Computed values

## Sr₂BiFeO₆ (Fm3̄m)
r2SCAN+U results
n-type DOS effective mass: 0.29 m₀
N_C (300 K): 3.9e+18 cm⁻³
CB1–CB2 separation within the CBM spin channel: 1.26 eV
m_h*: 0.66 m₀
effective hole mass for density of states calculations: 1.8 m₀
valence band effective density of states N_v at room temperature: 5.9e+19 cm⁻³

## Ag₂In₂GeSe₆ (Cc)
r2SCAN + SOC results
remark: The undoped crystal's own electrons and holes change the coefficient by 10 μV/K or more up to 10¹⁹ per cm³ at 900 K, and the second set's often at heavier doping and lower temperature too. Those values, of which some even have their sign reversed, hang on the gap, and on giving electrons and holes the same relaxation time. r2SCAN usually makes a gap too narrow. HSE06 gives these bands a gap of 1.34 eV
thermoelectric power of the undoped crystal along its lowest-resistivity direction at 600 K: -577 uV/K
thermoelectric power of the undoped crystal along its lowest-resistivity direction at 900 K: -427 uV/K
intrinsic thermopower along the second most conductive direction at 600 K: -590 uV/K
intrinsic thermopower along the second most conductive direction at 900 K: -407 uV/K
zero-doping Seebeck coefficient at 600 K in the third most conductive principal direction: -500 uV/K
zero-doping Seebeck coefficient at 900 K in the third most conductive principal direction: -358 uV/K

## La2ZnCd2Ga2 (Cm)
r²SCAN results
polycrystalline transverse sound velocity: 2.079 km/s
elastic Debye temperature θ_D: 240.5 K

## ZrSnF₆ (P2/c)
r2SCAN+rVV10 results
electron effective mass m*: 1.50 m₀